MgZnGe2O6 (C2/c), electrons / HSE06 + SOC / absolute Seebeck coefficient S(T = 900 K) at doping level N = 1e+18 cm⁻³: -499 μV K⁻¹ / absolute Seebeck coefficient S(T = 900 K) at doping level N = 1e+19 cm⁻³: -303 μV K⁻¹ / absolute Seebeck coefficient S(T = 900 K) at doping level N = 1e+20 cm⁻³: -128 μV K⁻¹
bismuth copper sulfide (Bi3CuS5) (C2/m, No. 12), p-type conduction / HSE06 + SOC / absolute Seebeck coefficient S(T = 900 K) at doping level N = 1e+18 cm⁻³: -25 μV K⁻¹ / absolute Seebeck coefficient S(T = 900 K) at doping level N = 1e+19 cm⁻³: 121 μV K⁻¹ / absolute Seebeck coefficient S(T = 900 K) at doping level N = 1e+20 cm⁻³: 236 μV K⁻¹ / absolute Seebeck coefficient S(T = 900 K) at doping level N = 1e+21 cm⁻³: 108 μV K⁻¹
beryllium zinc tin arsenide (BeZnSn2As4) (I-4, No. 82), mobile electrons / HSE06 + SOC / absolute Seebeck coefficient S(T = 900 K) at doping level N = 1e+18 cm⁻³: -574 μV K⁻¹ / absolute Seebeck coefficient S(T = 900 K) at doping level N = 1e+19 cm⁻³: -383 μV K⁻¹ / absolute Seebeck coefficient S(T = 900 K) at doping level N = 1e+20 cm⁻³: -221 μV K⁻¹ / absolute Seebeck coefficient S(T = 900 K) at doping level N = 1e+21 cm⁻³: -122 μV K⁻¹
Sr3Ag2Sc2O5S2 (I4/mmm, No. 139), p-type conduction / HSE06 + SOC / absolute Seebeck coefficient S(T = 900 K) at doping level N = 1e+18 cm⁻³: 710 μV K⁻¹ / absolute Seebeck coefficient S(T = 900 K) at doping level N = 1e+19 cm⁻³: 512 μV K⁻¹ / absolute Seebeck coefficient S(T = 900 K) at doping level N = 1e+20 cm⁻³: 314 μV K⁻¹ / absolute Seebeck coefficient S(T = 900 K) at doping level N = 1e+21 cm⁻³: 119 μV K⁻¹